Calculated properties

r2SCAN+rVV10 predicts that ZrReFe (space group Amm2) has a magnetic moment of 0.00 μB/formula unit.
DFT-r2SCAN predicts that Au5Ca (space group F-43m) has a magnetic moment of 0.00 μB/formula unit.
HISS gives VCoSi (space group P-62m) a magnetic moment of 2.67 μB/formula unit.
r2SCAN+rVV10 gives BiCrI6 (space group C2) a magnetic moment of 3.00 μB/formula unit.
r2SCAN+rVV10 gives Cs6S3Br7 (space group P2) a magnetic moment of 0.00 μB/formula unit.
r2SCAN+rVV10 predicts that CsNa4Bi4 (space group P4/mmm) has a magnetic moment of 0.00 μB/formula unit.
r2SCAN+rVV10 predicts that TaSe (space group P-3m1) (remark: the magnetic order is undecided) has a magnetic moment of 0.09 μB/formula unit.
rev-vdW-DF2 gives r-BS (space group R-3m) a magnetic moment of 0.00 μB/formula unit.
DFT-r2SCAN gives VLiO2 (space group I4_1/amd) (remark: the magnetic order is undecided) a magnetic moment of 0.00 μB/formula unit.
r2SCAN+rVV10 predicts that Li4Al3Si3O12Br (space group P-43n) has a magnetic moment of 0.00 μB/formula unit.
DFT-r2SCAN gives HgCs2O2 (space group I4/mmm) a magnetic moment of 0.00 μB/formula unit.
DFT-r2SCAN predicts that NiRb3F7 (space group P4/mbm) has a magnetic moment of 0.00 μB/formula unit.
DFT-r2SCAN predicts that Mn3HF5 (space group Pmn21) (remark: the magnetic order is undecided) has a magnetic moment of 0.00 μB/formula unit.
DFT-r2SCAN gives SrNbO3 (space group P-1) a magnetic moment of 0.00 μB/formula unit.
DFT-PBE gives FeRe13B6 (space group P3m1) (remark: another spin order may be lower) a magnetic moment of 1.04 μB/formula unit.
DFT-r2SCAN gives UGdLaO6 (space group Imm2) (remark: the magnetic order is undecided) a magnetic moment of 0.00 μB/formula unit.